According to GGA-PBEsol, Cs2SnBr4Cl2 [I4/mmm, tetragonal] has a unit cell volume of 608.7 Å³ and a number of atoms in the cell of 18.
According to r²SCAN-L, MgLuCu3Ag [R3m, rhombohedral] has a unit cell volume (hexagonal axes) of 293.0 Å³ and a number of formula units Z of 3.
According to r²SCAN+U+rVV10, HfVI6 [P-31m, trigonal] has a unit cell volume of 301.1 Å³ and a number of atoms in the cell of 8.
At the r²SCAN level, zinc-blende BP [F-43m] shows a unit cell volume of 93.08 Å³ and a number of atoms in the cell of 8.